formula, symmetry, case, theory, remark, result
ordered LaBi2O4Br0.5Cl0.5, I4/mmm, -, r²SCAN, -, calculated Eg (direct) 1.976 eV
Ca3PdSi3, C2/m, -, r²SCAN, -, density 3.41 g cm⁻³; formation energy ΔEcp relative to the most competing phases 10 meV atom⁻¹; E_coh 4.17 eV atom⁻¹; electronic DOS g(EF) 0.31 per eV per atom
"amorphous Hf–Sr–Y–O–N (20.7 at.% Hf, 15.5 at.% Sr, 3.6 at.% Y, 56 at.% O and 4.2 at.% N)", -, -, r²SCAN+rVV10, a learned potential made the glass; this method failed its lab check; its conductivities tend to be low, Allen–Feldman thermal conductivity κAF at T = 600 K 0.778 W/(m K)
La3PtBi, Cmcm, -, r²SCAN+rVV10, -, net spin moment with SOC 0.56 μB per formula unit
α-Ti(HAsO4)2·H2O, -, -, r²SCAN+rVV10, -, mh* (DOS) 14 m0; hole effective density of states (Nv) at 300 K 1.3e+21 per cm³; energy separation between the two highest valence bands 0.00 eV
K3Pd8Hg, Cm, -, r²SCAN, -, V/N 19.9 Å³/atom
ordered In0.2Al0.8Sb, Imm2, -, r²SCAN and r²SCAN+rVV10, signs depend on the cell's orientation, 42 component of the linear electro-optic tensor r -2.47 pm/V; 23 component of the linear electro-optic tensor r -2.43 pm/V; 51 component of the linear electro-optic tensor r 2.37 pm/V; 13 component of the linear electro-optic tensor r 2.23 pm/V; 33 component of the linear electro-optic tensor r -0.09 pm/V
K2NaInAs2, Ibam, p-type conduction, HSE06 with spin–orbit coupling, -, Seebeck coefficient at 300 K and a carrier concentration of 1e+18 cm⁻³ 546 μV K⁻¹; Seebeck coefficient at 300 K and a carrier concentration of 1e+19 cm⁻³ 348 μV K⁻¹; Seebeck coefficient at 300 K and a carrier concentration of 1e+20 cm⁻³ 160 μV K⁻¹; Seebeck coefficient at 300 K and a carrier concentration of 1e+21 cm⁻³ 50 μV K⁻¹
TiAs2O6Br2, P-3, -, r²SCAN+D3(BJ), "doubtful: the cells may differ in a second way, such as a distortion that only some of them made, so their differences needn't come from the stated change", lowest optical phonon frequency at Γ (imaginary shown as negative) 42.92 cm⁻¹
NiPd2Pt, C2/m, -, r²SCAN, -, calculated band gap including spin-orbit coupling 0.00 eV
Na3Pb2NpS6, C2/m, -, r²SCAN, -, Pb 6s orbital occupancy per atom 1.9; normalized first moment of the occupied Pb 6s projected density of states about the VBM -6.46 eV; Pb 6p orbital occupancy per atom 1.5; Np 6d orbital occupancy per atom 2.5; Np 5f orbital occupancy per atom 3.9; normalized first moment of the occupied Np 5f projected density of states about the VBM -1.04 eV
CuFeSb(1 0 0) surface, P4/nmm, 9.6 Å thick film, r²SCAN, -, calculated bandgap energy 0.00 eV